According to DFT-r2SCAN, Pd4Sb [I4/m] has a unit cell volume of 159.3 Å³, a number of atoms in the cell of 10 and a volume per atom of 15.93 Å³.
According to r2SCAN+D4, Al4GaSb5 [Imm2] has a unit-cell volume of 580.6 Å³ and a number of atoms in the cell of 20.
At the PET-OMat-S (machine-learned potential) level, KN3 [R-3m] shows a volume of the unit cell (hexagonal axes, Z = 3) of 255.5 Å³ and a volume per atom of 21.30 Å³.
According to GFN1-xTB (tight binding), In5P3As2 [I-4m2] has a unit cell volume of 542.5 Å³ and a number of formula units Z of 2.
According to DFT-r2SCAN, RbPtGe2 [Cmcm] has a unit cell volume (16 atoms) of 398.2 Å³.
At the DFT-r2SCAN level, AlTa [Cmmm] shows a cell volume of 66.20 Å³ and a number of formula units Z of 2.
At the r2SCAN+rVV10 level, BeCsCl3 [R-3c] shows a conventional cell volume (hexagonal axes) of 1165 Å³ and a number of formula units Z of 6.
According to DFT-r2SCAN, Hg4OF6 [P-43m] has a volume of the conventional unit cell of 176.0 Å³, a number of formula units Z of 1 and a volume per atom of 16.00 Å³.